Computed values

Task: estimate the r2SCAN result for the Cs-Au-Bi compound Cs2Au3Bi4 (Fmmm).
Answer: bulk elastic modulus 11 GPa

Q: What does PBEsol give for the barium strontium zirconium oxide BaSrZr3O8 (Cm)?
A: The bulk elastic modulus is 110 GPa.

Task: estimate the r2SCAN result for the Ca-Au-Zn compound Ca4Au5Zn3 (Pm).
Answer: bulk elastic modulus 69 GPa

Q: What does r2SCAN give for the yttrium rhodium phosphide Y3Rh7P4 (C2/m)?
A: The bulk elastic modulus is 175 GPa.